Ga2AuAgTe4 [I-4, no. 82] / r2SCAN+rVV10 shifted to the HSE06 gap / RI at 589 nm (polarization ⊥ c): 4.24 / refractive index along the c axis at 589 nm: 4.11
NbOFBr2 [C2, no. 5] / rVV10 (remark: without LO-TO splitting) / highest Γ-point phonon frequency: 628 1/cm
wurtzite-stannite MgCu2SiSe4 / r2SCAN / 1D u_rms(Cu) at 298 K: 0.133 Å / 1D u_rms(Mg) at 298 K: 0.124 Å / 1D u_rms(Si) at 298 K: 0.093 Å / 1D u_rms(Se) at 298 K: 0.102 Å
Rh8Y3Sr [R3m, no. 160] / r2SCAN / bulk elastic modulus: 153 GPa
Nb8RaO14 [Pbam, no. 55] / strained cells' levels (r2SCAN, without spin-orbit coupling) / deformation potential E_def of the valence band: 1.1 eV
ZrNb3Fe8 [P3m1], (01-13) surface / PBEsol / surface energy σ: 3.0 J m⁻²
PuTe3 [Cmcm, no. 63] / r2SCAN+rVV10 / elastic modulus c11: 102 GPa / elastic modulus c12: 12.9 GPa / elastic modulus c13: 67.8 GPa / elastic modulus c22: 54.0 GPa / elastic modulus c23: 13.9 GPa / elastic modulus c33: 103 GPa
RhIrBaC2 [I-4m2, no. 119] / LDA (VWN) / calculated band gap Eg: 0.0 eV
Al2CuCa [Cmcm, no. 63] / r2SCAN / elastic modulus c11: 142 GPa / elastic modulus c12: 35.4 GPa / elastic modulus c13: 52.1 GPa / elastic modulus c22: 82.0 GPa / elastic modulus c23: 13.6 GPa / elastic modulus c33: 128 GPa
PuNiSr2O6 [P21/c, no. 14] / r2SCAN+U / energy above the ground-state hull: 11 meV per atom / calculated density: 7.15 g/cm3
YRhGa3Ge [Cmcm] / r2SCAN / formation energy per atom: -0.6 eV per atom
ordered ZnS0.5Se0.5 [R3m, no. 160], pressurized to 1.5 GPa / PBEsol / CBM effective mass: 0.14 mₑ
GaZn2Pd5Ca2 [P4/mbm, no. 127] / r2SCAN / σ_abs/V for a small spherical nanoparticle in water at λ = 400–700 nm: 23 μm²/μm³ / σ_abs/V for a small spherical nanoparticle in water at λ = 700–1350 nm: 4.4 μm²/μm³
BaCuZn [P63/mmc] / r2SCAN / abs(CQ) for Cu: 22.1 MHz / frequency of the uppermost Cu NQR line: 11.0 MHz / zz component of the Zn electric-field-gradient tensor in its principal axis system: 6.67 ×10²¹ V/m² / quadrupole asymmetry parameter for zinc: 0.00 / abs(CQ) for Zn: 19.7 MHz / frequency of the uppermost Zn NQR line: 5.90 MHz
ScPd4Al3 [R-3m] / r2SCAN / Im ε_inter at ħω = 0.5 eV: 51 / Im ε_inter at ħω = 0.75 eV: 22 / Im ε_inter at ħω = 1 eV: 16 / Im ε_inter at ħω = 1.25 eV: 13 / Im ε_inter at ħω = 1.5 eV: 12 / Im ε_inter at ħω = 2 eV: 13
Na2Ge2Se5 [Pna21, no. 33] / r2SCAN+rVV10 / CBM effective mass: 0.51 mₑ
PdGeSeS2 [C2/m], Sb on Ge's site / DD-RSH-CAM / (1+/0) CTL above the VBM: 1.61 eV / (1+/0) CTL below the CBM: 0.87 eV / (0/1−) CTL above the VBM: 1.97 eV / (0/1−) CTL below the CBM: 0.51 eV
Pd6Y2Si [Fm-3m, no. 225] / r2SCAN / Im ε_inter at ħω = 3 eV: 10 / Im ε_inter at ħω = 5 eV: 6.7
ErSF [P4/nmm, no. 129], evaluated at temperature T = 300 K / r2SCAN / lattice thermal conductivity along the a axis: 5.4 W/m-K / κL,b: 5.4 W/m-K / lattice part of the thermal conductivity along c: 4.2 W/m-K
CuPt-ordered Ga0.5Al0.5As / r2SCAN / cv at 298 K: 0.366 kJ/(kg K)
MgTi2O10P2 [P21/c, no. 14], interstitial Mg (Mg(i)) / r2SCAN with HSE06 band edges (remark: further charges may be stable) / no. of unpaired e⁻ (charge +2): 0.00 / no. of unpaired e⁻ (charge +1): 1
CuMn2Ti3 [P4/mmm, no. 123] / r2SCAN / ⟨V_Bader⟩(Ti): 11.2 Å3 / ⟨V_Bader⟩(Mn): 17.7 Å3 / ⟨V_Bader⟩(Cu): 17.8 Å3
ordered Cd0.5Zn0.5S [Cm, no. 8] / r2SCAN / frequency of the most intense Raman mode: 67 1/cm / percent area of the most intense Raman band: 21 / scattering efficiency of the strongest Raman line: 58 ×10⁻⁹ per cm per sr / Raman scattering efficiency integrated over the whole spectrum: 280 ×10⁻⁹ per cm per sr / average ion-clamped dielectric constant: 5.50
Cu4CdZnGe2O8 [P2] / r2SCAN (remark: no self-trapped carrier was found) / EST (electron): 0.00 eV